Calculated properties

At the r2SCAN meta-GGA level, Ca5Ga2Sb in I4/mcm shows a bulk modulus K of 35 GPa.
At the r2SCAN meta-GGA level, Hf2MnCoIr2Al2 in P-4m2 shows a Mn quadrupolar coupling magnitude of 2.53 MHz, a position of the highest-frequency peak in the manganese NQR spectrum of 0.760 MHz and a η of the EFG at Co of 0.00.
At the r2SCAN meta-GGA level, the (331) surface of PrAg2In in Fm-3m shows an E_surf of 1.08 J m-2.
According to HSE06 hybrid DFT, La3AsS6 in Cmc21 has a computed minimum direct energy gap of 2.85 eV and a computed E_gap with SO coupling of 2.70 eV.
According to r2SCAN shifted to the HSE06 gap, PdGaF6 in P-1 has a direct absorption edge (α = 1 μm⁻¹) of 2.79 eV, a computed absorption onset energy minus bandgap of 0.04 eV, a direct absorption edge (α = 10 μm⁻¹) of 3.93 eV, an α_direct at λ = 589 nm of 0.00 per μm and a η_max of an ideal 0.5 μm thick solar cell (direct transitions only) of 5.3 %.
At the r2SCAN meta-GGA level, AgPd(CO3)2 in P-1 shows an electric field gradient Vzz at Ag of -5.76 ×10²¹ V/m², a η of the EFG at Ag of 0.34, an electric field gradient Vzz at C of 2.63 ×10²¹ V/m² and a η of the EFG at C of 0.26.
At the r2SCAN meta-GGA level, xenotime-type scandium arsenate shows a density of 4.41 g/cm^3, a signed distance to the hull of all other phases (positive above) of -117 meV/atom and an E_coh per atom of 5.51 eV/atom.
At the r2SCAN+rVV10 level, Fr2YCuBr6 in Fm-3m shows a position of the highest-frequency peak in the bromine NQR spectrum of 57.6 MHz.
At the r2SCAN+rVV10 level, ScBi2Te4 in R-3m shows a mean atomic volume of 32.1 Å³/atom.
According to r2SCAN meta-GGA, Sr3Pt7Ag2 in R-3m has a mean atomic volume of 19.7 Å³/atom.
At the r2SCAN meta-GGA level, IrCuSn2 in P-3m1 shows a CIE L* of 80, a CIELAB a* of 1, a color parameter b* of 0.00 and a C*ab of 1.
At the r2SCAN+rVV10 with HSE06 band edges level, H vacancy in C10H8N6Se2Zn in Cmce (site 16g at 0.11 0.18 0.06, in equilibrium with the phases into which the crystal would decompose) shows a formation energy for EF in the middle of the band gap of 1.16 eV.
At the r2SCAN+rVV10 level, Sr2GeSe2S2 in Ama2 shows a shear modulus G of 22.1 GPa, an E of 55.9 GPa, a Poisson's ratio (μ) of 0.26, a density of 4.18 g/cm^3, a B of 38.8 GPa and a universal anisotropy factor AU of 0.11.
According to r2SCAN meta-GGA, RhGa2Ge in Cmcm has a minimum Ga–Ga interatomic distance of 2.47 Å and a Rh–Ge nearest-neighbor distance of 2.51 Å.
At the r2SCAN+U+rVV10 shifted to the HSE06 gap level, Cs2NiBr5 in I4mm shows an index of refraction at 589 nm for light polarized perpendicular to the c-axis of 1.24 and a c-axis refractive index at 589 nm of 1.61.
According to DFT (PBEsol), Ti5Ir in Cmmm has a density of 7.67 g/cm^3, a signed distance to the hull of all other phases (positive above) of 71 meV/atom and a DOS(EF) of 1.75 per eV per atom.